Computed values

| formula | symmetry | system | theory | remark | MLIP activation barrier Ea for H2O dissociation from the gas phase at MLIP-optimized geometries [eV] | MLIP activation barrier Ea for dissociation of adsorbed H2O at MLIP-optimized geometries [eV] | ETS for H2O dissociation (relaxed and evaluated with an ML potential) [eV] | E_ads(dissociated H2O, adjacent fragments, MLIP//MLIP) [eV] |
|---|---|---|---|---|---|---|---|---|
| Cu3Au2 | P4/m | (121) surface | PET-MAD, on structures that it relaxed and DFT didn't | on (121), O next to Cu, H to Au and Cu | 0.55 | 0.98 | 0.55 | -0.15 |